Computed values

compound; symmetry; case; method; remark; result; measured
MoSi2/Si (001) interface; -; -; r2SCAN with HSE06 band edges; -; "Schottky barrier Φ_n 0.632 eV; Schottky barrier Φ_p 0.487 eV"; MoSi2 on Si: Schottky barrier for electrons = 0.55 eV (n-type Si), Schottky barrier for holes = 0.55 eV (p-type Si)
tetragonal MgCd4Te5; I-4m2, No. 119; Cd_Te, crystallographic site 2c, frac. coords. [0, 0.5, 0.25]; DFT-HSE06; -; "ε(2+/+) − E_v 1.15 eV; E_c − ε(2+/+) 0.71 eV; ε(+/0) − E_v 1.17 eV; E_c − ε(+/0) 0.69 eV; ε(0/-) − E_v 1.73 eV; E_c − ε(0/-) 0.13 eV"; -
rhombohedral CsIF6; R-3, No. 148; -; DFT-r2SCAN; -; "electron effective mass in the ab plane 3.5 mₑ; electron effective mass along [001] 3.8 mₑ"; -
Gd on InAlP2(001); -; -; r2SCAN with HSE06 band edges; "this method failed a lab check: a barrier's change between two contacts on one III–V crystal; this method failed a lab check: a barrier's change between two nitrides or other such compounds on Si or Ge; 4f levels left out"; "Schottky barrier Φ_n 0.93 eV; Schottky barrier Φ_p 1.30 eV"; -
cubic SrLaAuIn; F-43m, No. 216; -; DFT-r2SCAN; -; N(E_F) with SOC 0.79 per eV per atom; -
amorphous La51Al34Zr15 oxynitride with 16% N; -; -; r2SCAN+rVV10; a learned potential made the glass; "average BEC of Al 2.66 e; average BEC of La 4.05 e; average BEC of N -2.85 e; average BEC of O -2.41 e; average BEC of Zr 4.35 e"; -
tellurium replacing silicon at the interface between Ti5Si3(10-11) and Si(001); -; 1.69·10¹⁴ at./cm²; DFT-HSE06; "a lone dopant may differ; an idealized interface; the same calculation in r2SCAN failed its lab check"; "electron Schottky barrier height 0.26 eV; p-type SBH 0.89 eV"; -
monoclinic Mg3Se2S; Cc, No. 9; n-type conduction; HSE06 + spin-orbit coupling; -; "thermopower at 600 K for a doping level of 1e+18 cm⁻³ -394 μV K⁻¹; thermopower at 600 K for a doping level of 1e+19 cm⁻³ -204 μV K⁻¹; thermopower at 600 K for a doping level of 1e+20 cm⁻³ -73 μV K⁻¹"; -
trigonal CuPdAsO6; P-31c, No. 163; -; DFT-r2SCAN; -; "modulus of the arsenic nuclear quadrupole coupling e²Qq/h 16.6 MHz; highest-frequency As NQR line 8.30 MHz; principal component of the electric field gradient at the oxygen site -14.2 ×10²¹ V/m²; η_Q(O) 0.05; modulus of the oxygen nuclear quadrupole coupling e²Qq/h 8.79 MHz; highest-frequency O NQR line 2.64 MHz"; -
cubic Sc2Ir2O7; Fd-3m, No. 227; -; DFT-r2SCAN; -; magnetic moment at the Ir site 0.49 μB; -
orthorhombic RuPdZnGa; Pmmm, No. 47; -; DFT-r2SCAN; -; "imaginary part of the interband dielectric function at 3 eV 13; imaginary part of the interband dielectric function at 5 eV 5.7"; -
orthorhombic LuPdGa2; Cmcm, No. 63; -; Ziman's formula (on r2SCAN's electron-phonon coupling, with PBEsol's spin-orbit correction); -; phonon-limited TCR at 300 K (r2SCAN, including any SOC correction) 0.350 % per K; -